Simulation summary

Within PET-OMat-S (machine-learned potential), LaNiPd3In [R3m] is found to have a conventional cell volume (hexagonal axes) of 330.1 Å³, a number of atoms in the cell of 18 and a volume per atom of 18.34 Å³.

Within DFT-r2SCAN, Cr2GeO5 [C2/c] is found to have a unit cell volume of 313.6 Å³ and a number of formula units Z of 4.

OsRuRh8 [P2/m] was studied in DFT-HSE06, where its volume of the conventional unit cell equals 134.9 Å³ and its number of atoms in the cell equals 10.

NaLiHgO2 [Cccm, no. 66] was studied in DFT-r2SCAN, where its volume of the conventional unit cell equals 342.0 Å³, its number of formula units Z equals 4 and its volume per atom equals 17.10 Å³.

RaZrF6 [R-3, no. 148] was studied in r2SCAN+rVV10, where its cell volume V (hexagonal axes, Z = 3) equals 366.0 Å³.

LiHgBr3 [C2/m, no. 12] was studied in rVV10, where its conventional cell volume (Z = 4) equals 584.2 Å³.

marcasite-type RuTe2 [Pnnm, no. 58] was studied in DFT-r2SCAN, where its cell volume V (Z = 2) equals 138.8 Å³.

Within DFT-r2SCAN, WRh5 [Cmmm, no. 65] is found to have a unit cell volume (Z = 2) of 168.0 Å³ and a volume per atom of 14.00 Å³.

Within GFN1-xTB (tight binding), BP [Fmm2] is found to have a unit cell volume (Z = 4) of 128.4 Å³.

Ca2AuSb [Fm-3m, no. 225] was studied in DFT-r2SCAN, where its unit cell volume (Z = 4) equals 420.2 Å³.

Within DFT-r2SCAN, TiAuZnGa [Pmmm, no. 47] is found to have a unit cell volume of 62.52 Å³ and a number of formula units Z of 1.

Within DFT-r2SCAN, Bi2O2S [Pnnm] is found to have a unit cell volume (10 atoms) of 180.6 Å³.

Within DFT (LDA), MgZrIrIn [F-43m, no. 216] is found to have a cell volume V (16 atoms) of 275.4 Å³.

Within WC, cubic K2Sn2O3 is found to have a cell volume V of 569.4 Å³ and a number of formula units Z of 4.

Within r2SCAN+rVV10, TlOCl [Pmmn, no. 59] is found to have a volume of the conventional unit cell of 125.2 Å³ and a number of atoms in the cell of 6.

Sn2ZrHfO6 [Pmm2, no. 25] was studied in LAK, where its conventional cell volume equals 147.2 Å³ and its number of formula units Z equals 1.